With r2SCAN+rVV10, we obtain for Zn2AuRe2SbO14 (space group P-31c) a magnetic moment of 0.00 μB per atom. With r²SCAN, we obtain for CoPd4Pt5 (space group P4/mmm, #123) a mean imaginary dielectric constant ε₂ due to interband transitions at wavelengths of 800 to 2500 nm of 58. Calculations on F-43m AlSb(110) on F-43m GaSb(110) with r2SCAN+rVV10 (remark: this method missed its lab check) yield an Ec(AlSb) - Ec(GaSb) of 0.56 eV. Experiment gives the interface of GaSb with AlSb a conduction band offset of 0.49 eV (AlSb's edge is the higher). With r²SCAN, we obtain for Ca2PtZn3 (space group P6_3/mmc, #194) an electronic density of states at the Fermi level N(EF) of 0.48 per eV per atom. Calculations on Rb3Cr2PuSe6 (space group C2/m, #12) with r2SCAN+rVV10 yield a magnetisation μ0M of 0.40 T. With r²SCAN, we obtain for plutonium diboride (space group P6/mmm, #191) a N(EF) including spin-orbit coupling of 0.78 per eV per atom. With r²SCAN, we obtain for Tl2CeNpO6 (space group Fm-3m, #225) an abs(m_spin) on Np (SOC) of 0.95 μ_B. With r2SCAN+rVV10, we obtain for RbScGeSe3 (space group P2_1/m, #11) an effective electron mass in the b direction of 0.16 m₀, a me* at 14° from a of 1.4 m₀ and an electron effective mass in a direction tilted 14 degrees from the perpendicular to the ab plane of 5.3 m₀. With HSE06 + spin-orbit coupling, we obtain for holes in beryllium selenide (space group P4_2/mnm, #136) a thermopower at 300 K for a doping level of 1e+18 cm⁻³ of 476 uV/K, a thermopower at 300 K for a doping level of 1e+19 cm⁻³ of 285 uV/K, a thermopower at 300 K for a doping level of 1e+20 cm⁻³ of 131 uV/K and a thermopower at 300 K for a doping level of 1e+21 cm⁻³ of 41 uV/K. With r2SCAN+rVV10 with HSE06 band edges, we obtain for the Cd self-interstitial in ordered Mg0.25Cd0.75Te (space group Amm2, #38) (remark: further charges may be stable) a donor level (+1/0) above Ev of 1.60 eV and a donor level (+1/0) below Ec of 0.31 eV. Calculations on MoTa2Nb4 (space group C2/m, #12) with r²SCAN yield a theoretical density of 11.15 g cm⁻³, a mean nearest-neighbor separation of 2.775 Å, a cell length a of 10.35 Å, a unit-cell edge length b of 3.271 Å, a unit-cell parameter c of 7.391 Å and a conventional unit-cell parameter β of 99.06 °. With r²SCAN, we obtain for Ba3Pt2InO9 (space group P63/mmc) a N(EF) including spin-orbit coupling of 0.43 per eV per atom. Calculations on Li4TiOsO6 (space group C2, #5) with r²SCAN yield an average QTAIM charge of Li of 0.90 e, an average QTAIM charge of Ti of 2.20 e, an average QTAIM charge of Os of 1.94 e and an average QTAIM charge of O of -1.29 e. With r²SCAN, we obtain for YAuGa4 (space group Cmcm, #63) an electronic density of states at the Fermi level N(EF) of 0.31 per eV per atom. With r²SCAN, we obtain for Ca2YRuO6 (space group P21/c) a convex hull distance ΔE_hull of 8 meV atom⁻¹, an E_coh of 5.89 eV/atom and a theoretical density of 4.78 g cm⁻³. With r²SCAN, we obtain for MgTi4Rh5 (space group P4/mmm) an ε″ (interband, 0.5 eV) of 78, an ε″ (interband, 0.75 eV) of 39, an ε″ (interband, 1 eV) of 28, an ε″ (interband, 1.25 eV) of 23, an ε″ (interband, 1.5 eV) of 19 and an ε″ (interband, 2 eV) of 14. With r2SCAN+U, we obtain for MnNbMoO6 (space group P42nm) an average spin moment per Mn atom including induced moments of 5 μ_B and an average spin moment per Mo atom including induced moments of 1 μ_B. With r2SCAN+U, we obtain for Ba2CuMgMo2F14 (space group C2/c, #15) a theoretical density of 4.92 g cm⁻³. With r2SCAN with HSE06 band edges, we obtain for a Ga vacancy in 3C-gallium(III) phosphide (at the allowed chemical potentials that minimize its formation energy) (remark: further charges may be stable) an E_form (EF at midgap) of 2.88 eV. Calculations on glassy Ta-Hf-Al-O (cation ratio Ta:Hf:Al = 54:38:8) with r2SCAN with HSE06's shift (remark: a learned potential made the glass) yield a calculated optical band gap (Tauc) of 4.843 eV and a real part of the refractive index at 633 nm of 2.053. With r²SCAN, we obtain for amorphous In50Si30Zn20 oxide (remark: a learned potential made the glass) a DC dielectric constant of 12.3. Calculations on Ti2SiC (space group P63/mmc) with r²SCAN yield a shear modulus μ of 129 GPa and an elastic modulus of 311 GPa. With r²SCAN, we obtain for BiGaSe3 (space group P2_1/m, #11) a bulk elastic modulus of 20 GPa. With r2SCAN+rVV10, we obtain for glassy arsenic-antimony-selenium (19 at.% As, 22 at.% Sb and 59 at.% Se) (remark: a learned potential made the glass) a mean Z*_As of 1.82 e, a mean Z*_Sb of 3.07 e and a mean Z*_Se of -1.72 e.